Ba₃Al₂SnGe (Imm2, no. 44) was studied in DFT-r2SCAN, where its electrons per atom (filled shells, Sn 5p) equals 3.7, its band centre from the Fermi level (filled shells, Sn 5p) equals -1.77 eV, its electrons per atom (filled shells, Ge 4s) equals 1.5, its band centre from the Fermi level (filled shells, Ge 4s) equals -8.09 eV, its electrons per atom (filled shells, Ge 4p) equals 3.7 and its band centre from the Fermi level (filled shells, Ge 4p) equals -1.74 eV. Within r2SCAN with HSE06 band edges, the V_Bi defect in monoclinic Ba₂BiTaO₆ (defect formation energy minimized over growth conditions) (remark: The perfect crystal gains by a distortion that a defect or a carrier set off in another calculation, so it is probably unstable at 0 K, and these numbers are for the undistorted form) is found to have a formation energy with Fermi level at valence band top (charge -3) of 3.40 eV. Within r2SCAN+rVV10, C₈H₆N₂O₂ (P-1, no. 2) is found to have an electron density of states mass of 4.4 m_e, an effective density of conduction states at 300 K of 2.3e+20 per cm³, a distance to the next conduction band of 0.00 eV, a hole mass of 4.7 m_e, a hole density of states mass of 5.5 m_e and an effective density of valence states at 300 K of 3.2e+20 per cm³. Within DFT-PBEsol, Na₂SCl₄IBr (I4, no. 79) is found to have a lowest optical phonon at the zone centre (negative if imaginary) of 26.70 cm⁻¹, a mean electronic relative permittivity of 5.088, a long-wavelength refractive index (mean over directions) of 2.256 and a birefringence (extraordinary less ordinary index) of 0.842. a-Ga₂O₃–ZnO (46 mol% Ga₂O₃, 54 mol% ZnO) was studied in r2SCAN+rVV10 (remark: a learned potential made the glass; this method failed its lab check; its conductivities tend to be low), where its Allen-Feldman thermal conductivity at 300 K equals 0.808 W/(m K) and its thermal diffusivity at 300 K equals 0.311 mm²/s. W-terminated W₂B(001) covered by Na(110) was studied in r2SCAN+rVV10, where its work of separation equals 1.60 J/m², its work of adhesion (at most twice the metal's surface energy) equals 0.53 J/m², its contact angle equals 0 degrees and its spacing equals 2.78 Å. Within DFT-r2SCAN, NiRhZnIn (Pmmm, no. 47) is found to have a volume of 14.2 Å³/atom. Y₃GaO₆ (Cmc2₁, no. 36) was studied in DFT-r2SCAN, where its shear modulus equals 68 GPa and its Young's modulus equals 178 GPa.